DFT results

crystal & symmetry & method & result \\
\hline
Al$_{2}$Co & P4/mmm, no. 123 & DFT-r2SCAN & volume of the unit cell 43.86 Å³; number of formula units Z 1 \\
emplectite BiCuS$_{2}$ & - & PET-OMat-S (machine-learned potential) & volume of the unit cell 357.9 Å³; number of formula units Z 4 \\
Mn40Fe15Be & P1 & DFT-r2SCAN & volume of the unit cell 718.5 Å³; number of formula units Z 1; volume per atom 12.83 Å³ \\
ordered CsTiTe$_{0.5}$Se$_{1.5}$ & P1, no. 1 & DFT-HSE06 & volume of the unit cell (8 atoms) 308.0 Å³ \\
MoO$_{5}$Zr & P$\bar{1}$, no. 2 & r²SCAN+rVV10 & volume of the unit cell (Z = 10) 856.1 Å³ \\
AgBa$_{2}$F$_{2}$LiTe$_{2}$ & P$\bar{4}$m2, no. 115 & DFT (LDA) & volume of the unit cell 184.0 Å³; number of formula units Z 1 \\
Ge$_{4}$InNi$_{3}$Y$_{2}$ & P$\bar{4}$m2, no. 115 & DFT-HSE06 & volume of the unit cell (Z = 1) 170.7 Å³ \\
orthorhombic S & - & r²SCAN+rVV10 & volume of the unit cell (128 atoms) 3210 Å³ \\
O$_{4}$ScTa & Pc, no. 7 & DFT-r2SCAN & volume of the unit cell (Z = 2) 130.2 Å³ \\
ordered In$_{0.5}$Al$_{0.5}$P$_{0.5}$Sb$_{0.5}$ & R3m, no. 160 & DFT-PBE & volume of the unit cell (hexagonal axes) 336.5 Å³; number of atoms in the cell 12; volume per atom 28.04 Å³ \\
NaAgC2 & P-6m2 & DFT-r2SCAN & volume of the unit cell 87.31 Å³; number of formula units Z 1 \\
O$_{4}$TiW & Cmmm, no. 65 & DFT-PBE & volume of the unit cell 133.1 Å³; number of atoms in the cell 12 \\